compound, space group, system, functional, WGP extinction ratio at 193 nm [dB], wire-grid polarizer transmittance at 193 nm [%]
tetragonal Be2GeSiP4, No. 82, -, "Meep, on r²SCAN with the gap of HSE06", 24.7, 40
tetragonal AlNaSi2N4, No. 82, -, "Meep, on r²SCAN with the gap of HSE06", 11.2, 46
orthorhombic zinc chromium tin nitride Zn7CrSn4N12, No. 31, "gap: HSE06, wavelength: 193, period: 100, width: 30, height: 150", "Meep, on r²SCAN with the gap of HSE06", 41.8, 27
cubic As, No. 229, -, "Meep, on r²SCAN", 9.9, 29